Computed values

We ran HSE06 on ZnBe(CN2)2 (space group C222) and found that its volume of the conventional unit cell is 180.0 Å³, its number of atoms in the cell is 16 and its volume per atom is 11.25 Å³. We ran r²SCAN+U+rVV10 on trigonal RbTl3Cr2Cl9 (space group P-3m1) and found that its unit-cell volume (Z = 1) is 433.2 Å³ and its volume per atom is 28.88 Å³. When monoclinic LiIrF5 (space group C2/c) is calculated with r2SCAN, the cell volume is 361.2 Å³ and the number of formula units Z is 4. When tetragonal Sc3Pt4Zn (space group P4/mmm) is calculated with r2SCAN, the cell volume V (8 atoms) is 134.2 Å³.